{"compound": "Sc3ZrAg2", "space_group": "P4/mmm", "method": "DFT (r2SCAN)", "abs. cross section per particle volume (small sphere in water, 400–700 nm) [μm²/μm³]": 23, "abs. cross section per particle volume (small sphere in water, 700–1350 nm) [μm²/μm³]": 6.2}
{"compound": "RhIr3Ga4", "space_group": "P4/mmm", "method": "DFT (r2SCAN)", "abs. cross section per particle volume (small sphere in water, 400–700 nm) [μm²/μm³]": 14, "abs. cross section per particle volume (small sphere in water, 700–1350 nm) [μm²/μm³]": 6.6}
{"compound": "orthorhombic Mg₂Ag₃Zn", "space_group": "Cmmm", "method": "DFT (r2SCAN)", "abs. cross section per particle volume (small sphere in water, 400–700 nm) [μm²/μm³]": 16, "abs. cross section per particle volume (small sphere in water, 700–1350 nm) [μm²/μm³]": 1.8}
{"compound": "tetragonal RaLa₂Mn₂O₇", "space_group": "I4/mmm", "method": "r2SCAN+U", "abs. cross section per particle volume (small sphere in water, 400–700 nm) [μm²/μm³]": 9.4, "abs. cross section per particle volume (small sphere in water, 700–1350 nm) [μm²/μm³]": 16}
{"compound": "ZnGa3Al", "space_group": "P-1", "method": "DFT (r2SCAN)", "abs. cross section per particle volume (small sphere in water, 400–700 nm) [μm²/μm³]": 3.6, "abs. cross section per particle volume (small sphere in water, 700–1350 nm) [μm²/μm³]": 1.5}
{"compound": "hexagonal BaMn₂Al₉", "space_group": "P6/mmm", "method": "DFT (r2SCAN)", "abs. cross section per particle volume (small sphere in water, 400–700 nm) [μm²/μm³]": 12, "abs. cross section per particle volume (small sphere in water, 700–1350 nm) [μm²/μm³]": 4.7}
{"compound": "tetragonal Rh₄IrIn₅", "space_group": "P4/mmm", "method": "DFT (r2SCAN)", "abs. cross section per particle volume (small sphere in water, 400–700 nm) [μm²/μm³]": 19, "abs. cross section per particle volume (small sphere in water, 700–1350 nm) [μm²/μm³]": 6.8}
{"compound": "rhombohedral Sc₂RhZn₃", "space_group": "R-3m", "method": "DFT (r2SCAN)", "abs. cross section per particle volume (small sphere in water, 400–700 nm) [μm²/μm³]": 19, "abs. cross section per particle volume (small sphere in water, 700–1350 nm) [μm²/μm³]": 6.8}